| crystal | space group | theory | remark | result |
|---|---|---|---|---|
| Y2NpS3 | I4/mmm | r2SCAN | - | volume of the conventional unit cell (Z = 2) 258.5 Å³ |
| löllingite (iron diarsenide) | - | PBEsol | - | conventional cell volume (Z = 2) 88.22 Å³; volume per atom 14.70 Å³ |
| MoPt | Pmma | BEEF-vdW | - | unit cell volume (Z = 2) 62.16 Å³ |
| CsKPt3Se4 | Fmm2 | SevenNet-l3i5 (machine-learned potential) | - | volume of the conventional unit cell 1114 Å³; number of atoms in the cell 36; volume per atom 30.94 Å³ |
| PbZr3O7 | P21/m | r2SCAN | - | cell volume (Z = 2) 326.3 Å³ |
| ordered AlAs0.5P0.5 | P-4m2 | GFN1-xTB (tight binding) | - | volume of the conventional unit cell 85.79 Å³; number of atoms in the cell 4; volume per atom 21.45 Å³ |
| CsNi25Sn5Te10 | P4/mmm | r2SCAN+rVV10 | - | conventional cell volume 713.4 Å³; number of formula units Z 1 |
| NaIH6 | R-3m | PBEsol | doubtful | conventional cell volume (hexagonal axes) 446.7 Å³; number of formula units Z 3 |
| BaAuGaSn2 | I4mm | PET-OMat-S (machine-learned potential) | - | unit cell volume (Z = 2) 271.3 Å³ |
| Sn3S2Se | Immm | PET-MAD-S 1.6 (machine-learned potential) | - | unit cell volume 307.6 Å³; number of formula units Z 2 |
| La3Pd4Zn7 | C2/m | r2SCAN | - | unit cell volume (Z = 2) 535.9 Å³ |
| VTi5C6 | C2/m | PBEsol | - | unit cell volume (Z = 2) 233.2 Å³ |
| KAgPbF6 | P312 | PBEsol | - | volume of the conventional unit cell 171.5 Å³; number of atoms in the cell 9 |
| ZrGe2O6 | C222 | rigid-ion Morse (force field) | - | unit cell volume 364.0 Å³; number of formula units Z 2 |
| GeSiO4 | P2 | SevenNet-0 (machine-learned potential) | - | unit cell volume 250.1 Å³; number of formula units Z 3 |
| K3AlP2 | Ibam | r2SCAN | - | volume of the unit cell (Z = 4) 693.9 Å³ |
| Zr2Fe3W | R-3m | r2SCAN | - | unit cell volume (hexagonal axes) 284.5 Å³; number of atoms in the cell 18 |
| Lu4Te3O4 | C2/m | MACE-MPA-0 (machine-learned potential) | - | unit cell volume (Z = 2) 426.6 Å³ |
| LiSrP | R-3m | PBEsol | - | unit-cell volume (hexagonal axes, 18 atoms) 470.8 Å³ |
| Li3LuBr6 | C2 | r2SCAN+rVV10 | - | unit-cell volume 501.4 Å³; number of atoms in the cell 20 |
| CdZn3SnO6 | R3m | BEEF-vdW | - | cell volume (hexagonal axes) 441.6 Å³; number of formula units Z 3 |
| Zr2MoAg | P4/mmm | SCAN | - | unit cell volume 76.88 Å³; number of atoms in the cell 4; volume per atom 19.22 Å³ |
| Hf5ZrSe8 | P1 | PBEsol | - | unit cell volume (14 atoms) 297.6 Å³; volume per atom 21.26 Å³ |
| IrRh7 | Fm-3m | PBEsol | - | volume of the conventional unit cell 434.1 Å³; number of atoms in the cell 32 |